We ran r²SCAN on K2BaTa2O7 (space group I4/mmm) (at 300 K) and found that its κ-weighted median phonon group velocity for transport along the least conductive direction is 2.3 km/s and its median heat-carrier lifetime in the least thermally conductive direction is 150 ps.
When RbV(HPO3)2 (space group Cmc21) (at 300 K) is calculated with r²SCAN+U, the κ-weighted median phonon group velocity for transport along the least conductive direction is 2.0 km/s and the median heat-carrier lifetime in the least thermally conductive direction is 8.1 ps.
We ran r²SCAN+rVV10 on PtSe2 (space group R-3m) (at 300 K) and found that its median heat-carrier speed in the most thermally conductive direction is 2.1 km/s and its median relaxation time of heat-carrying phonons along the highest-κ direction is 54 ps.
We ran r²SCAN+rVV10 on Mn$_{2}$Te$_{6}$Ti (space group C2/m, monoclinic) (at 300 K) and found that its median heat-carrier speed in the most thermally conductive direction is 1.3 km/s and its median relaxation time of heat-carrying phonons along the highest-κ direction is 14 ps.
When MnAs2O4 (space group P42/mbc) (at 300 K) is calculated with r²SCAN+U, the κ-weighted median phonon group velocity for transport along the least conductive direction is 1.8 km/s and the median heat-carrier lifetime in the least thermally conductive direction is 11 ps.
When S$_{7}$Sb$_{2}$Ta$_{2}$ (space group Imm2, orthorhombic) (at 600 K) is calculated with r²SCAN+rVV10, the κ-weighted median phonon group velocity for transport along the least conductive direction is 1.5 km/s and the median heat-carrier lifetime in the least thermally conductive direction is 34 ps.
When Cr$_{2}$MnSSe$_{3}$ (space group Cm, monoclinic) (at 600 K) is calculated with r²SCAN, the κ-weighted median phonon group velocity for transport along the least conductive direction is 1.6 km/s and the median heat-carrier lifetime in the least thermally conductive direction is 5.2 ps.
We ran r²SCAN on O$_{2}$SeSr$_{2}$TeZn$_{2}$ (space group P3m1, trigonal) (at 300 K) and found that its median heat-carrier speed in the most thermally conductive direction is 1.4 km/s and its median relaxation time of heat-carrying phonons along the highest-κ direction is 9.0 ps.
We ran r²SCAN+rVV10 on AgIn5Se8 (space group P-42m) (at 600 K) and found that its median heat-carrier speed in the most thermally conductive direction is 1.0 km/s and its median relaxation time of heat-carrying phonons along the highest-κ direction is 4.9 ps.
When terbium metaborate (space group Pbcn, orthorhombic) (at 600 K) is calculated with r²SCAN, the κ-weighted median phonon group velocity for transport along the least conductive direction is 2.2 km/s and the median heat-carrier lifetime in the least thermally conductive direction is 3.4 ps.
We ran r²SCAN+rVV10 on PtSe$_{4}$ (space group P2$_{1}$/c, monoclinic) (at 300 K) and found that its κ-weighted median phonon group velocity for transport along the least conductive direction is 1.4 km/s and its median heat-carrier lifetime in the least thermally conductive direction is 50 ps.
When Bi$_{2}$ClO$_{4}$Y (space group P4/mmm, tetragonal) (at 600 K) is calculated with r²SCAN, the median heat-carrier speed in the most thermally conductive direction is 2.1 km/s and the median relaxation time of heat-carrying phonons along the highest-κ direction is 5.1 ps.
We ran r²SCAN on AgSbTeO6 (space group P-31c) (at 600 K) and found that its κ-weighted median phonon group velocity for transport along the least conductive direction is 1.1 km/s and its median heat-carrier lifetime in the least thermally conductive direction is 3.0 ps.
When rubidium indium pyrophosphate (space group P2$_{1}$/c, monoclinic) (at 300 K) is calculated with r²SCAN, the median group velocity of heat-carrying phonons is 2.0 km/s.
We ran r²SCAN on AlGaS$_{4}$Sr (space group P4/nbm, tetragonal) (at 300 K) and found that its median heat-carrier speed in the most thermally conductive direction is 3.2 km/s and its median relaxation time of heat-carrying phonons along the highest-κ direction is 5.1 ps.
We ran r²SCAN+rVV10 on PtS$_{4}$Sn (space group C2/m, monoclinic) (at 600 K) and found that its κ-weighted median phonon group velocity for transport along the least conductive direction is 1.4 km/s and its median heat-carrier lifetime in the least thermally conductive direction is 47 ps.